First-principles data

Within r2SCAN+rVV10, C<sub>12</sub>H<sub>10</sub>Hg (space group P2<sub>1</sub>/c, no. 14) is found to have an E_above_hull of 218 meV atom⁻¹, an E<sub>coh</sub> per atom of 4.99 eV atom⁻¹, a ρ of 2.59 g cm⁻³ and a ΔE<sub>f</sub> with SOC of 0.075 eV atom⁻¹.

SnV<sub>7</sub> (space group I4/mmm, no. 139) was studied in DFT (r2SCAN), where its mean density of states in a window of roughly ±0.4 eV centred on E<sub>F</sub> equals 1.098 states/eV per atom.

AuCsAsS<sub>3</sub> (space group C2/m, no. 12) was studied in r2SCAN+rVV10, where its calculated energy gap equals 1.32 eV.

Within DFT (r2SCAN), SrZnF4 (space group P21/c) is found to have an average atomic basin volume of strontium from Bader analysis of 16.7 Å³, an average atomic basin volume of zinc from Bader analysis of 8.7 Å³ and an average atomic basin volume of fluorine from Bader analysis of 14.4 Å³.

InZrSc<sub>2</sub>N (space group P4/mmm, no. 123) was studied in DFT (r2SCAN), where its electric field gradient V<sub>zz</sub> at N equals -0.76 ×10²¹ V/m², its (V<sub>xx</sub> − V<sub>yy</sub>)/V<sub>zz</sub> at the N site equals 0.00, its N NQCC (absolute value) equals 0.374 MHz and its highest ν<sub>NQR</sub>(N) equals 0.281 MHz.

Within a learned potential, amorphous 95.3SiO<sub>2</sub>–4.7Al<sub>2</sub>O<sub>3</sub> (mol%) is found to have a mass density of 2.207 g cm⁻³, a number density of 66.257 atoms/nm³ and a ⟨CN_cation⟩ of 3.999.

A defect pair of nitrogen substituting for oxygen and the hydrogen interstitial in cubic yttrium(III) oxide was studied in PBE0, where its binding energy E<sub>b</sub> (positive means attraction) for (N<sub>O</sub>–H<sub>i</sub>)<sup>••••</sup> from N<sub>O</sub><sup>•••</sup> + H<sub>i</sub><sup>•</sup> equals -0.64 eV, its binding energy E<sub>b</sub> (positive means attraction) for (N<sub>O</sub>–H<sub>i</sub>)<sup>•••</sup> from N<sub>O</sub><sup>••</sup> + H<sub>i</sub><sup>•</sup> equals -0.38 eV, its binding energy E<sub>b</sub> (positive means attraction) for (N<sub>O</sub>–H<sub>i</sub>)<sup>×</sup> from N<sub>O</sub>′ + H<sub>i</sub><sup>•</sup> equals 1.86 eV and its binding energy E<sub>b</sub> (positive means attraction) for (N<sub>O</sub>–H<sub>i</sub>)′′ from N<sub>O</sub>′ + H<sub>i</sub>′ equals -0.24 eV.

Within r2SCAN+U, KLiMn2F6 (space group R3) is found to have an average volume per atom of 13.3 Å^3/atom.

Within DFT (r2SCAN), Pd<sub>2</sub>IrTi<sub>3</sub> (space group P4/mmm, no. 123) is found to have an average atomic basin volume of titanium from Bader analysis of 10.2 Å³, an average atomic basin volume of iridium from Bader analysis of 20.8 Å³ and an average atomic basin volume of palladium from Bader analysis of 20.3 Å³.

Within hybrid DFT (HSE06), a K<sub>2</sub>N<sub>2</sub>Cl(010) slab (space group C2/m, no. 12) (12.6 Å thick film) is found to have a work function Φ of 1.51 eV.

Within r2SCAN+rVV10 with HSE06 band edges, BaCu<sub>2</sub>S<sub>2</sub> (100) [Pnma] covered by Ag (110) [Fm-3m], fit 3 (remark: this method failed a lab check: a barrier's change between two metals on one substrate) is found to have an n-SBH of 1.22 eV and a p-SBH of 0.811 eV.

GaLiSeS (space group I2<sub>1</sub>2<sub>1</sub>2<sub>1</sub>, no. 24) (under biaxial strain of -1.5% in the (001) plane) was studied in hybrid DFT (HSE06), where its calculated energy gap equals 3.70 eV.

SmNaS<sub>2</sub> (space group R-3m, no. 166) was studied in DFT (r2SCAN), where its modulus of elasticity in shear equals 30.9 GPa, its Young modulus equals 76.0 GPa, its Poisson's ratio ν equals 0.23, its ρ equals 4.16 g cm⁻³, its bulk modulus (K) equals 45.1 GPa and its universal anisotropy index A^U equals 0.42.

Sn<sub>3</sub>Cd<sub>3</sub>La<sub>2</sub> (space group Pmmm, no. 47) was studied in DFT (r2SCAN), where its unscreened Drude plasma energy equals 4.81 eV, its minimum Drude plasma frequency over polarization directions equals 4.71 eV, its lowest plasmon energy ħω_pl equals 12.08 eV, its LSPR quality factor −ε′/ε″ (λ = 633 nm) equals 0.80, its solar absorptance of an opaque sample equals 30 % and its daylight transmittance of a 10 nm film equals 26 %.

Within r2SCAN with spin–orbit coupling, hole-type charge carriers in MoRh<sub>2</sub>O<sub>6</sub> (space group P4<sub>2</sub>/mnm, no. 136) (remark: The undoped crystal's own electrons and holes change the coefficient by 10 μV/K or more up to 10²¹ per cm³ at 300 K, up to 10²¹ at 600 K and up to 10²¹ at 900 K, and the second set's often at heavier doping and lower temperature too. Those values, of which some even have their sign reversed, hang on the overlap, and on giving electrons and holes the same relaxation time. r2SCAN can close a real gap. HSE06 gives these bands a gap of 0.63 eV) is found to have an absolute Seebeck coefficient S(T = 300 K) at doping level N = 1e+18 cm⁻³ of 29 μV K⁻¹, an absolute Seebeck coefficient S(T = 300 K) at doping level N = 1e+19 cm⁻³ of 29 μV K⁻¹, an absolute Seebeck coefficient S(T = 300 K) at doping level N = 1e+20 cm⁻³ of 31 μV K⁻¹ and an absolute Seebeck coefficient S(T = 300 K) at doping level N = 1e+21 cm⁻³ of 41 μV K⁻¹.

Promethium substituting for samarium in SmSr<sub>2</sub>SbO<sub>6</sub> (space group P2<sub>1</sub>/c, no. 14) (growth conditions most conducive to defect formation) was studied in r2SCAN with HSE06 band edges (remark: further charges may be stable), where its formation energy (charge 0, Fermi level at VBM) equals -0.10 eV.

WNb<sub>2</sub>B<sub>2</sub> (space group P4/mbm, no. 127) was studied in DFT (r2SCAN), where its incompressibility equals 286 GPa.

Within r2SCAN+rVV10, ordered Cs<sub>0.5</sub>K<sub>0.5</sub>GaCl<sub>4</sub> (space group R-3, no. 148) is found to have an average atomic basin volume of cesium from Bader analysis of 37.5 Å³, an average atomic basin volume of potassium from Bader analysis of 22.1 Å³, an average atomic basin volume of gallium from Bader analysis of 10.9 Å³ and an average atomic basin volume of chlorine from Bader analysis of 34.6 Å³.

Ag<sub>3</sub>SbBr<sub>2</sub>Cl<sub>6</sub> (space group C2/m, no. 12) was studied in hybrid DFT (HSE06), where its calculated energy gap equals 1.13 eV.

Within DFT (r2SCAN), AlPd<sub>5</sub>Mg<sub>2</sub> (space group Pbam, no. 55) is found to have an average volume per atom of 14.9 Å^3/atom.

Within DFT (r2SCAN), Cr<sub>6</sub>MgGe<sub>6</sub> (space group Amm2, no. 38) is found to have a log-log slope of magnetic moment versus volume of 1.44 and a bulk modulus (K) of 86.4 GPa.

Within DFT (r2SCAN), Hf2ZrB6 (space group P6/mmm) is found to have an orbital-resolved DOS at E<sub>F</sub> for Hf 5d (eV⁻¹ per Hf atom) of 0.18, an orbital-resolved DOS at E<sub>F</sub> for Zr 4d (eV⁻¹ per Zr atom) of 0.22 and an orbital-resolved DOS at E<sub>F</sub> for B 2p (eV⁻¹ per B atom) of 0.035.

Within DFT (r2SCAN), sodium electro-sodalite (Al<sub>3</sub>Na<sub>4</sub>Si<sub>3</sub>O<sub>12</sub>) is found to have an elastic stiffness constant C<sub>11</sub> of 62.8 GPa, an elastic stiffness constant C<sub>12</sub> of 14.6 GPa and an elastic stiffness constant C<sub>44</sub> of 34.8 GPa.

ZnNi<sub>2</sub> (space group P2/m, no. 10) was studied in r2SCAN with spin–orbit coupling, where its total spin magnetisation (μ₀M_spin) equals 0.22 T.

Within r2SCAN+rVV10, amorphous 90SiO<sub>2</sub>–10BaO (mol%) (remark: a learned potential made the glass) is found to have a mass density of 2.676 g cm⁻³, a Young modulus of 59.546 GPa, a ⟨CN_cation⟩ of 4.280, an average distance between bonded atoms of 1.813 Å and an energy of formation from the elements of -3.009 eV atom⁻¹.

cubic double perovskite Sr2MgTeO6 (space group Fm-3m) was studied in DFT (r2SCAN), where its E_above_hull equals 0.0 meV atom⁻¹, its E<sub>coh</sub> per atom equals 5.01 eV atom⁻¹, its ρ equals 5.65 g cm⁻³ and its ΔE<sub>f</sub> with SOC equals -2.537 eV atom⁻¹.

amorphous C50H50 at 1.605 g/cm³ was studied in r2SCAN+rVV10 (remark: a learned potential made the glass; this method failed its lab check; its conductivities tend to be low), where its Allen–Feldman (AF) thermal conductivity at T = 300 K equals 0.778 W/mK and its thermal diffusivity at 300 K equals 0.429 mm²/s.

Sr2AcGaO5 (space group I4/mcm) was studied in DFT (r2SCAN), where its E_above_hull equals 1 meV atom⁻¹, its E<sub>coh</sub> per atom equals 5.66 eV atom⁻¹, its ρ equals 6.93 g cm⁻³ and its ΔE<sub>f</sub> with SOC equals -2.970 eV atom⁻¹.

Within DFT-PBEsol, V3GaO8 (space group Cm) is found to have a lowest Γ-point phonon frequency excluding acoustic modes (imaginary reported as negative) of 127.8 cm^-1.

Within DFT (r2SCAN), an Al<sub>21</sub>Pt<sub>8</sub>(100) slab (space group I4<sub>1</sub>/a, no. 88) (Al-terminated, with Al and Al beneath) is found to have a work function Φ of 4.17 eV.

The 189Os Mössbauer resonance in TbOs2Si2 (space group I4/mmm) was studied in DFT (r2SCAN), where its Os IS (vs. 189Ir source) equals 0.18 mm/s.

FeMnCoO<sub>4</sub> (space group P4<sub>1</sub>22, no. 91) was studied in r2SCAN+U, where its hole effective mass in the ab plane equals 3.3 m0 and its hole mass parallel to the c-axis equals 0.86 m0.